Task: estimate the DFT (r2SCAN) result for W$_{Hf}$ in amorphous Hf$_{0.1667}$Si$_{0.1667}$O$_{0.6667}$ (averaged over sites) (remark: the same calculation in HSE06 failed its lab check; a learned potential made the glass).
Answer: transition level ε(+/2+) measured from the VBM 2.04 eV, transition level ε(0/+) measured from the VBM 2.95 eV and transition level ε(−/0) measured from the VBM 3.85 eV

Task: estimate the hybrid DFT (HSE06) result for O$_{i}$ in V$_{2}$Te$_{2}$O$_{9}$ (P2$_{1}$/c, no. 14).
Answer: transition level ε(2−/0) measured from the VBM 2.62 eV and transition level ε(2−/0) measured down from the CBM 0.61 eV

Task: estimate the r²SCAN with HSE06 band edges result for V$_{Sr}$ in SrN$_{2}$O$_{6}$ (Pa$\bar{3}$, no. 205).
Answer: transition level ε(0/+) measured from the VBM 1.08 eV, transition level ε(0/+) measured down from the CBM 4.80 eV, transition level ε(2−/−) measured from the VBM 3.48 eV and transition level ε(2−/−) measured down from the CBM 2.40 eV

Q: What does hybrid DFT (HSE06) give for S vacancy in Mo3Se4S2 (P3m1) (site 1b at 1/3 2/3 0.27)?
A: The transition level ε(−/0) measured from the VBM is 0.59 eV and the transition level ε(−/0) measured down from the CBM is 0.27 eV.

Q: What does hybrid DFT (HSE06) give for N$_{O}$ in AlGaO$_{3}$ (R32, no. 155) (site multiplicity 9, Wyckoff letter e, coordinates 0.71 0 0.5) (remark: further charges may be stable)?
A: The transition level ε(+/3+) measured from the VBM is 1.27 eV, the transition level ε(+/3+) measured down from the CBM is 4.77 eV, the transition level ε(0/+) measured from the VBM is 1.49 eV, the transition level ε(0/+) measured down from the CBM is 4.54 eV, the transition level ε(−/0) measured from the VBM is 2.44 eV and the transition level ε(−/0) measured down from the CBM is 3.59 eV.

Q: What does hybrid DFT (HSE06) give for C$_{O}$ in AlZn$_{2}$O$_{2}$N (Cmc2$_{1}$, no. 36) (remark: further charges may be stable)?
A: The transition level ε(2−/−) measured from the VBM is 3.07 eV and the transition level ε(2−/−) measured down from the CBM is 0.24 eV.

Task: estimate the hybrid DFT (HSE06) result for Ir on Ti's site in rutile TiO2 (P42/mnm).
Answer: transition level ε(−/0) measured from the VBM 1.83 eV and transition level ε(−/0) measured down from the CBM 1.57 eV

Task: estimate the DFT (r2SCAN) result for the N$_{O}$–N$_{O}$ center in beta-Ga$_{2}$O$_{3}$.
Answer: transition level ε(2+/3+) measured from the VBM 0.70 eV, transition level ε(0/2+) measured from the VBM 0.99 eV and transition level ε(2−/0) measured from the VBM 2.74 eV

Q: What does r²SCAN with HSE06 band edges give for V$_{N}$ in WScN$_{3}$ (P2$_{1}$/m, no. 11) (site multiplicity 2, Wyckoff letter e, coordinates 0.78 0.25 0.76) (remark: further charges may be stable)?
A: The transition level ε(2+/3+) measured from the VBM is 1.61 eV, the transition level ε(2+/3+) measured down from the CBM is 0.98 eV, the transition level ε(+/2+) measured from the VBM is 1.91 eV and the transition level ε(+/2+) measured down from the CBM is 0.68 eV.

Q: What does r²SCAN+rVV10 with HSE06 band edges give for N$_{O}$ in anti-CdCl2-type Cs$_{2}$O?
A: The transition level ε(0/2+) measured from the VBM is 1.25 eV and the transition level ε(0/2+) measured down from the CBM is 1.02 eV.

Task: estimate the hybrid DFT (HSE06) result for H$_{i}$ in GaI$_{3}$O$_{9}$ (P6$_{3}$, no. 173).
Answer: transition level ε(−/+) measured from the VBM 3.26 eV and transition level ε(−/+) measured down from the CBM 1.64 eV

Task: estimate the r²SCAN with HSE06 band edges result for N$_{O}$ in WLu$_{2}$O$_{6}$ (P2$_{1}$2$_{1}$2$_{1}$, no. 19) (crystallographic site 4a located at 0.18, 0.64, 0.82) (remark: further charges may be stable).
Answer: transition level ε(2+/3+) measured from the VBM 1.12 eV, transition level ε(2+/3+) measured down from the CBM 3.85 eV, transition level ε(+/2+) measured from the VBM 1.73 eV, transition level ε(+/2+) measured down from the CBM 3.24 eV, transition level ε(0/+) measured from the VBM 1.78 eV and transition level ε(0/+) measured down from the CBM 3.18 eV